Simulation summary

With hybrid DFT (HSE06), we obtain for V(Y) in orthorhombic YBO2Se (Cmc2_1) (remark: further charges may be stable) a transition level above valence band (+1/-1) of 1.13 eV, a transition level below conduction band (+1/-1) of 2.15 eV, a transition level above valence band (-1/-3) of 1.45 eV and a transition level below conduction band (-1/-3) of 1.83 eV. With r²SCAN+rVV10 with HSE06 band edges, we obtain for Sb on Te's site in TeO2 (C2/c) a transition level above valence band (0/-1) of 1.13 eV and a transition level below conduction band (0/-1) of 2.64 eV. Calculations on Zn on Se's site in MgZnSe2 (Cm) (site 2a at 0.93 0 0.32) with hybrid DFT (HSE06) (remark: further charges may be stable) yield a transition level above valence band (+2/+1) of 1.59 eV, a transition level below conduction band (+2/+1) of 1.41 eV, a transition level above valence band (+1/0) of 1.73 eV, a transition level below conduction band (+1/0) of 1.27 eV, a transition level above valence band (0/-1) of 2.78 eV and a transition level below conduction band (0/-1) of 0.22 eV. Calculations on F on Se's site in Cu2MoSe4 (P-42m) with hybrid DFT (HSE06) (remark: further charges may be stable) yield a transition level above valence band (+1/0) of 0.55 eV and a transition level below conduction band (+1/0) of 0.80 eV. Calculations on F on Se's site in CdBe2Se3 (Fdd2) (site 16b at 0.03 0.42 0.62) with r²SCAN with HSE06 band edges (remark: further charges may be stable) yield a transition level above valence band (+1/-1) of 1.77 eV and a transition level below conduction band (+1/-1) of 1.58 eV. With DFT (r2SCAN), we obtain for S on Ge's site next to Si on Ge's site in diamond-cubic Ge (Fd-3m) a transition level above valence band (+2/+1) of 0.01 eV. Calculations on Bi(i) in tetragonal silver bismuth oxide Ag3BiO3 (I4_1) with hybrid DFT (HSE06) (remark: further charges may be stable) yield a transition level above valence band (+3/+1) of 1.19 eV, a transition level below conduction band (+3/+1) of 1.43 eV, a transition level above valence band (+1/0) of 1.58 eV, a transition level below conduction band (+1/0) of 1.04 eV, a transition level above valence band (0/-1) of 1.60 eV and a transition level below conduction band (0/-1) of 1.02 eV. With hybrid DFT (HSE06), we obtain for Sn on K's site in K4SnO4 (P-1) (site 2i at 0.22 0.46 0.12) a transition level above valence band (+3/+1) of 1.46 eV and a transition level below conduction band (+3/+1) of 2.55 eV. With r²SCAN+rVV10 with HSE06 band edges, we obtain for Si(Al) in monoclinic barium calcium aluminum phosphide Ba2CaAl2P4 (C2/m) a transition level above valence band (+1/0) of 1.00 eV and a transition level below conduction band (+1/0) of 0.02 eV. Calculations on P(i) in wurtzite GaP (P6_3mc) with r²SCAN with HSE06 band edges yield a transition level above valence band (+1/0) of 0.70 eV, a transition level below conduction band (+1/0) of 1.46 eV, a transition level above valence band (0/-1) of 1.16 eV and a transition level below conduction band (0/-1) of 1.00 eV. With DD-RSH-CAM, we obtain for V(S) in rhombohedral copper zirconium sulfide Cu4Zr7S16 (R3m) (site 9b, x/a = 0.17, y/b = 0.83, z/c = 0.02) (remark: further charges may be stable) a transition level above valence band (+2/+1) of 1.29 eV, a transition level below conduction band (+2/+1) of 0.03 eV, a transition level above valence band (+1/0) of 1.32 eV and a transition level below conduction band (+1/0) of 0.00 eV. With DD-RSH-CAM, we obtain for Ge(As) in orthorhombic strontium arsenide Sr3As4 (Fdd2) (site 16b, x/a = 0.09, y/b = 0.5, z/c = 0.0) a transition level above valence band (+1/0) of 0.23 eV, a transition level below conduction band (+1/0) of 0.97 eV, a transition level above valence band (0/-1) of 0.67 eV and a transition level below conduction band (0/-1) of 0.53 eV. Calculations on V(Li) in monoclinic lithium niobium oxide Li5NbO5 (C2/m) (Wyckoff position 2a (0, 0, 0)) with r²SCAN with HSE06 band edges yield a transition level above valence band (0/-1) of 1.32 eV and a transition level below conduction band (0/-1) of 3.30 eV. Calculations on Al(Zr) in tetragonal magnesium zirconium nitride MgZrN2 (I4_1/amd) with hybrid DFT (HSE06) yield a transition level above valence band (0/-1) of 0.00 eV and a transition level below conduction band (0/-1) of 1.60 eV. With r²SCAN with HSE06 band edges, we obtain for V(S) in rhombohedral ordered Cd0.8Zn0.2S (R3m) (Wyckoff position 3a (0, 0, 0.45)) (remark: further charges may be stable) a transition level above valence band (+2/0) of 1.56 eV and a transition level below conduction band (+2/0) of 0.64 eV. Calculations on F(O) in orthorhombic Ba(OH)Br (Pnma) with hybrid DFT (HSE06) yield a transition level above valence band (+1/-1) of 3.77 eV and a transition level below conduction band (+1/-1) of 1.98 eV.